Simulation summary

With r2SCAN, we obtain for Zr3NiO [Cmcm] a plasma energy in r2SCAN of 3.29 eV, a resistivity at 300 K of a square wire 8 nm wide in r2SCAN of 61.6 μΩ cm, a phonon-limited resistivity at 77 K by Ziman's formula in r2SCAN of 11.19 μΩ cm, a rise of the phonon-limited resistivity with temperature at 300 K in r2SCAN of 0.364 % per K, a Drude lifetime of the electrons at 300 K of 6.6 fs and a ratio of the highest to the lowest resistivity by direction in r2SCAN of 1.75.
Calculations on TlCu2S2 [I4/mmm] with r2SCAN yield a plasma energy in r2SCAN of 2.89 eV, a resistivity at 300 K of a square wire 8 nm wide in r2SCAN of 49.0 μΩ cm, a phonon-limited resistivity at 77 K by Ziman's formula in r2SCAN of 6.55 μΩ cm, a rise of the phonon-limited resistivity with temperature at 300 K in r2SCAN of 0.37 % per K, a Drude lifetime of the electrons at 300 K of 13.8 fs and a ratio of the highest to the lowest resistivity by direction in r2SCAN of 2.92.
With r2SCAN, we obtain for Ti6H [P-31m] a plasma energy in r2SCAN of 3.54 eV, a resistivity at 300 K of a square wire 8 nm wide in r2SCAN of 100.0 μΩ cm, a phonon-limited resistivity at 77 K by Ziman's formula in r2SCAN of 19.32 μΩ cm, a rise of the phonon-limited resistivity with temperature at 300 K in r2SCAN of 0.36 % per K, a Drude lifetime of the electrons at 300 K in r2SCAN of 3.4 fs and a ratio of the highest to the lowest resistivity by direction of 1.45.
With r2SCAN, we obtain for ZrCu2P2 [P-3m1] a plasma energy in r2SCAN of 2.72 eV, a phonon-limited resistivity at 77 K by Ziman's formula in r2SCAN of 2.82 μΩ cm, a rise of the phonon-limited resistivity with temperature at 300 K in r2SCAN of 0.39 % per K, a Drude lifetime of the electrons at 300 K in r2SCAN of 29.1 fs, a ratio of the highest to the lowest resistivity by direction in r2SCAN of 1.68 and a phonon-limited resistivity at 300 K along the best direction in r2SCAN of 16.61 μΩ cm.
Calculations on MgAgSb [F-43m] with r2SCAN yield a plasma energy in r2SCAN of 2.46 eV, a resistivity at 300 K of a square wire 8 nm wide in r2SCAN of 82.3 μΩ cm, a phonon-limited resistivity at 77 K by Ziman's formula in r2SCAN of 6.63 μΩ cm, a rise of the phonon-limited resistivity with temperature at 300 K in r2SCAN of 0.35 % per K, a Drude lifetime of the electrons at 300 K of 24.4 fs and a ratio of the highest to the lowest resistivity by direction in r2SCAN of 1.
With r2SCAN, we obtain for Mg3In [R-3m] a plasma energy in r2SCAN of 6.10 eV, a phonon-limited resistivity at 77 K by Ziman's formula in r2SCAN of 1.81 μΩ cm, a rise of the phonon-limited resistivity with temperature at 300 K in r2SCAN of 0.358 % per K, a Drude lifetime of the electrons at 300 K in r2SCAN of 12.6 fs, a ratio of the highest to the lowest resistivity by direction of 1.03 and a phonon-limited resistivity at 300 K along the best direction of 10.38 μΩ cm.
Calculations on V2Ru [I4/mmm] with r2SCAN yield a plasma energy in r2SCAN of 5.75 eV, a resistivity at 300 K of a square wire 8 nm wide in r2SCAN of 21.7 μΩ cm, a phonon-limited resistivity at 77 K by Ziman's formula in r2SCAN of 0.95 μΩ cm, a rise of the phonon-limited resistivity with temperature at 300 K in r2SCAN of 0.40 % per K, a Drude lifetime of the electrons at 300 K in r2SCAN of 13.1 fs and a ratio of the highest to the lowest resistivity by direction of 1.32.
With r2SCAN, we obtain for LiMgPtSb [F-43m] a plasma energy in r2SCAN of 2.41 eV, a phonon-limited resistivity at 77 K by Ziman's formula in r2SCAN of 8.16 μΩ cm, a rise of the phonon-limited resistivity with temperature at 300 K of 0.35 % per K, a Drude lifetime of the electrons at 300 K in r2SCAN of 20.0 fs, a ratio of the highest to the lowest resistivity by direction in r2SCAN of 1 and a phonon-limited resistivity at 300 K along the best direction in r2SCAN of 41.93 μΩ cm.
With r2SCAN, we obtain for antiperovskite La3AlN [Pm-3m] a plasma energy in r2SCAN of 3.27 eV, a resistivity at 300 K of a square wire 8 nm wide in r2SCAN of 59.1 μΩ cm, a phonon-limited resistivity at 77 K by Ziman's formula in r2SCAN of 7.16 μΩ cm, a rise of the phonon-limited resistivity with temperature at 300 K in r2SCAN of 0.36 % per K, a Drude lifetime of the electrons at 300 K in r2SCAN of 11.2 fs and a ratio of the highest to the lowest resistivity by direction in r2SCAN of 1.
Calculations on Pt2InSb [P-6m2] with r2SCAN yield a plasma energy in r2SCAN of 6.61 eV, a resistivity at 300 K of a square wire 8 nm wide in r2SCAN of 16.4 μΩ cm, a phonon-limited resistivity at 77 K by Ziman's formula in r2SCAN of 2.04 μΩ cm, a rise of the phonon-limited resistivity with temperature at 300 K in r2SCAN of 0.35 % per K, a Drude lifetime of the electrons at 300 K in r2SCAN of 11.3 fs and a ratio of the highest to the lowest resistivity by direction of 3.09.